r²SCAN gives monoclinic Pb2CdTeO6 in P21/c, monoclinic a cell volume V (20 atoms) of 281.4 Å³ and a volume per atom of 14.07 Å³.
LDA gives half-Heusler yttrium platinum antimonide a volume of the conventional unit cell (12 atoms) of 271.6 Å³ and a volume per atom of 22.64 Å³.
PBEsol predicts that orthorhombic PdAuSn8 in C222, orthorhombic has a volume of the conventional unit cell (Z = 2) of 483.1 Å³ and a volume per atom of 24.15 Å³.
PET-OMat (a learned potential that was trained on PBE), at its own relaxed structure and not DFT's gives orthorhombic indium(III) telluride (In2Te3) in Imm2, orthorhombic a unit cell volume (10 atoms) of 382.9 Å³ and a volume per atom of 38.29 Å³.
rev-vdW-DF2 predicts that MoZrTe4 in P-6m2 has a unit-cell volume (6 atoms) of 165.2 Å³.
r²SCAN gives tetragonal Li3NbPd2 in P4/mmm, tetragonal a volume of the unit cell of 96.72 Å³, a number of formula units Z of 1 and a volume per atom of 16.12 Å³.
r²SCAN gives Fe2Co2GaTe in P-6 a cell volume V of 287.8 Å³ and a number of atoms in the cell of 18.
PBEsol gives orthorhombic As3Fe2AlO9 in Cmmm, orthorhombic a unit cell volume (Z = 2) of 305.6 Å³.
PBEsol predicts that monoclinic Cu2Al in C2/m, monoclinic has a unit-cell volume of 148.7 Å³ and a number of formula units Z of 4.
LDA gives orthorhombic Ga3P2Sb in Imm2, orthorhombic a unit cell volume of 263.4 Å³, a number of formula units Z of 2 and a volume per atom of 21.95 Å³.
r²SCAN gives orthorhombic MgCuBe in Imma, orthorhombic a volume of the unit cell (12 atoms) of 152.5 Å³.
r2SCAN+rVV10 predicts that rhombohedral Sr2Pt in R-3m, rhombohedral has a volume of the unit cell (hexagonal axes, 9 atoms) of 340.6 Å³.
WC predicts that rhombohedral calcium hafnate (CaHfO3) in R3c, rhombohedral has a unit cell volume (hexagonal axes) of 385.3 Å³ and a number of atoms in the cell of 30.
HSE12 predicts that orthorhombic Pb2SnSSe2 in Imm2, orthorhombic has a cell volume V of 334.3 Å³, a number of formula units Z of 2 and a volume per atom of 27.86 Å³.
PET-OMat-S (machine-learned potential) predicts that tetragonal Sr2Ca2Sb2S in I4/mmm, tetragonal has a unit-cell volume (14 atoms) of 466.4 Å³.
r²SCAN predicts that CaTi2O2N2 in R-3m has a unit cell volume (hexagonal axes) of 259.1 Å³, a number of formula units Z of 3 and a volume per atom of 12.34 Å³.
r2SCAN+rVV10 gives cubic NdPd3H4 in Fm-3m, cubic a unit cell volume of 715.5 Å³ and a number of atoms in the cell of 64.
PBE predicts that rhombohedral Na2TaNbO6 in R-3, rhombohedral has a conventional cell volume (hexagonal axes) of 365.9 Å³ and a number of formula units Z of 3.
r²SCAN gives hexagonal Zr2Se in P63/mmc, hexagonal a unit cell volume (Z = 2) of 131.6 Å³.
PET-OMat-S (machine-learned potential) predicts that Sn2GeSi in C2 has a volume of the conventional unit cell of 232.1 Å³, a number of formula units Z of 2 and a volume per atom of 29.01 Å³.
r²SCAN predicts that hexagonal Ta4Si3 in P6/mmm, hexagonal has a unit cell volume of 106.3 Å³ and a number of atoms in the cell of 7.
r2SCAN+rVV10 predicts that triclinic Re3Te4Br in P-1, triclinic has a conventional cell volume (Z = 2) of 423.7 Å³.
PBE gives rhombohedral NiFe in R-3m, rhombohedral a unit-cell volume (hexagonal axes, 6 atoms) of 67.99 Å³.
r2SCAN+U predicts that MnCrTiO4 in P41 has a conventional cell volume (Z = 4) of 312.8 Å³.